Task: estimate the r²SCAN result for Fe4RhAl2 (R-3m).
Answer: unit cell volume (hexagonal axes) 263.3 Å³ and number of formula units Z 3

Q: What does GGA-PBEsol give for cubic AgCu (Pm$\bar{3}$m, no. 221)?
A: The cell volume (2 atoms) is 28.07 Å³.

Q: What does PET-MAD-S 1.6 (machine-learned potential) give for monoclinic Zn$_4$Te$_2$SSe (Cm, no. 8)?
A: The unit cell volume is 395.7 Å³ and the number of formula units Z is 2.

Q: What does GGA-PBE give for hexagonal BaZnGe (P6$_3$/mmc, no. 194)?
A: The volume of the conventional unit cell is 169.1 Å³ and the number of formula units Z is 2.

Task: estimate the r²SCAN result for orthorhombic BaLa$_3$Ga$_5$Si (Amm2, no. 38).
Answer: unit-cell volume 532.6 Å³ and number of formula units Z 2

Q: What does LDA give for orthorhombic YAl (Cmcm, no. 63)?
A: The volume of the unit cell (8 atoms) is 184.6 Å³ and the volume per atom is 23.08 Å³.

Q: What does PET-OMAD-S (machine-learned potential) give for tetragonal SrMoO$_4$ (strontium molybdate) (I4$_1$/amd, no. 141)?
A: The unit cell volume (24 atoms) is 397.5 Å³.

Task: estimate the r²SCAN result for Na3SmCl6 (No. 146).
Answer: cell volume V (hexagonal axes, 30 atoms) 798.3 Å³